DFT (r2SCAN) predicts that tetragonal GaPd₂MgSr [No. 119] has a colour CIELAB (L*) of 85, a colour CIELAB (a*) of 3, a colour CIELAB (b*) of 14 and a colour CIELAB (C*) of 14. DFT (r2SCAN) gives monoclinic ZnAgRhLa₂ [No. 11] a colour CIELAB (L*) of 77, a colour CIELAB (a*) of 2, a colour CIELAB (b*) of 1 and a colour CIELAB (C*) of 2. DFT (r2SCAN) predicts that monoclinic Pt₃PdGe₄ [No. 6] has a colour CIELAB (L*) of 77, a colour CIELAB (a*) of -2, a colour CIELAB (b*) of 0.00 and a colour CIELAB (C*) of 2. r2SCAN+rVV10 predicts that monoclinic AuAgTe₄ [No. 13] has a colour CIELAB (L*) of 79, a colour CIELAB (a*) of -3, a colour CIELAB (b*) of 4 and a colour CIELAB (C*) of 5. DFT (r2SCAN) gives Ta2V3Mn [R-3m] a colour CIELAB (L*) of 83, a colour CIELAB (a*) of 1, a colour CIELAB (b*) of -1 and a colour CIELAB (C*) of 1. DFT (r2SCAN) predicts that trigonal Zr₃ScC₂S₂ [No. 156] has a colour CIELAB (L*) of 68, a colour CIELAB (a*) of 2, a colour CIELAB (b*) of -2 and a colour CIELAB (C*) of 3. DFT (r2SCAN) predicts that orthorhombic Au₂Mg₂Sc [No. 59] has a colour CIELAB (L*) of 81, a colour CIELAB (a*) of 0.00, a colour CIELAB (b*) of 6 and a colour CIELAB (C*) of 6. DFT (r2SCAN) gives rhombohedral RhRu₂Y₄ [No. 166] a colour CIELAB (L*) of 77, a colour CIELAB (a*) of 2, a colour CIELAB (b*) of 8 and a colour CIELAB (C*) of 8. r2SCAN+rVV10 gives tetragonal La₄PSe₃ [No. 139] a colour CIELAB (L*) of 46, a colour CIELAB (a*) of -12, a colour CIELAB (b*) of -9 and a colour CIELAB (C*) of 15. DFT (r2SCAN) predicts that cubic Ni₄Ca₃Ge₄ [No. 217] has a colour CIELAB (L*) of 76, a colour CIELAB (a*) of 3, a colour CIELAB (b*) of 8 and a colour CIELAB (C*) of 8. DFT (r2SCAN) predicts that MgIr4Al3 [P4/mmm] has a colour CIELAB (L*) of 73, a colour CIELAB (a*) of 0.00, a colour CIELAB (b*) of 3 and a colour CIELAB (C*) of 3. DFT (r2SCAN) gives cubic Ga₄Ni₄Ca₃ [No. 217] a colour CIELAB (L*) of 76, a colour CIELAB (a*) of 1, a colour CIELAB (b*) of 3 and a colour CIELAB (C*) of 3. DFT (r2SCAN) gives tetragonal InPtAu₂ [No. 123] a colour CIELAB (L*) of 77, a colour CIELAB (a*) of -1, a colour CIELAB (b*) of 3 and a colour CIELAB (C*) of 3. DFT (r2SCAN) gives LaScAgGa [F-43m] a colour CIELAB (L*) of 72, a colour CIELAB (a*) of 6, a colour CIELAB (b*) of -5 and a colour CIELAB (C*) of 8. DFT (r2SCAN) predicts that cubic AuIrY₂ [No. 225] has a colour CIELAB (L*) of 70, a colour CIELAB (a*) of 2, a colour CIELAB (b*) of 4 and a colour CIELAB (C*) of 4. DFT (r2SCAN) gives cubic InHf₃B [No. 221] a colour CIELAB (L*) of 74, a colour CIELAB (a*) of 4, a colour CIELAB (b*) of -8 and a colour CIELAB (C*) of 9. DFT (r2SCAN) gives Ca2AgGa6Sn [P-4m2] a colour CIELAB (L*) of 81, a colour CIELAB (a*) of -1, a colour CIELAB (b*) of -3 and a colour CIELAB (C*) of 3. DFT (r2SCAN) predicts that tetragonal SnZrSc₂B [No. 123] has a colour CIELAB (L*) of 76, a colour CIELAB (a*) of 2, a colour CIELAB (b*) of -2 and a colour CIELAB (C*) of 2. r2SCAN+rVV10 gives monoclinic BiLa₄SeS₂ [No. 10] a colour CIELAB (L*) of 57, a colour CIELAB (a*) of -4, a colour CIELAB (b*) of -6 and a colour CIELAB (C*) of 7. DFT (r2SCAN) predicts that trigonal Pd₆La₂Si [No. 164] has a colour CIELAB (L*) of 77, a colour CIELAB (a*) of -1, a colour CIELAB (b*) of 5 and a colour CIELAB (C*) of 5. DFT (r2SCAN) predicts that tetragonal AlGaIrRh [No. 99] has a colour CIELAB (L*) of 72, a colour CIELAB (a*) of 1, a colour CIELAB (b*) of 1 and a colour CIELAB (C*) of 2. DFT (r2SCAN) predicts that tetragonal Zn₂CoTi₃ [No. 123] has a colour CIELAB (L*) of 76, a colour CIELAB (a*) of 0.00, a colour CIELAB (b*) of -1 and a colour CIELAB (C*) of 1. DFT (r2SCAN) predicts that monoclinic AlSc₂Si₂ [No. 12] has a colour CIELAB (L*) of 77, a colour CIELAB (a*) of 0.00, a colour CIELAB (b*) of 1 and a colour CIELAB (C*) of 1. DFT (r2SCAN) predicts that tetragonal Co₂LaB₂ [No. 139] has a colour CIELAB (L*) of 74, a colour CIELAB (a*) of 1, a colour CIELAB (b*) of 7 and a colour CIELAB (C*) of 7. DFT (r2SCAN) gives GaZr3N2 [P63/mmc] a colour CIELAB (L*) of 83, a colour CIELAB (a*) of -2, a colour CIELAB (b*) of 3 and a colour CIELAB (C*) of 3. DFT (r2SCAN) gives cubic InZnYCa [No. 216] a colour CIELAB (L*) of 79, a colour CIELAB (a*) of -2, a colour CIELAB (b*) of -4 and a colour CIELAB (C*) of 5. DFT (r2SCAN) gives monoclinic GaCoLa [No. 14] a colour CIELAB (L*) of 76, a colour CIELAB (a*) of 0.00, a colour CIELAB (b*) of 2 and a colour CIELAB (C*) of 2. r2SCAN+rVV10 predicts that Hg2SnS [P21/m] has a colour CIELAB (L*) of 76, a colour CIELAB (a*) of 3, a colour CIELAB (b*) of 0.00 and a colour CIELAB (C*) of 3. DFT (r2SCAN) predicts that rhombohedral SnAu₄MgSc₂ [No. 166] has a colour CIELAB (L*) of 80, a colour CIELAB (a*) of 3, a colour CIELAB (b*) of 5 and a colour CIELAB (C*) of 6. DFT (r2SCAN) gives hexagonal In₂Pd₆Sb [No. 189] a colour CIELAB (L*) of 81, a colour CIELAB (a*) of -3, a colour CIELAB (b*) of 7 and a colour CIELAB (C*) of 7. DFT (r2SCAN) gives orthorhombic CuPdY [No. 63] a colour CIELAB (L*) of 76, a colour CIELAB (a*) of 5, a colour CIELAB (b*) of 3 and a colour CIELAB (C*) of 6. DFT (r2SCAN) predicts that orthorhombic Ir₅Sc₂B₄ [No. 69] has a colour CIELAB (L*) of 77, a colour CIELAB (a*) of 1, a colour CIELAB (b*) of 3 and a colour CIELAB (C*) of 3.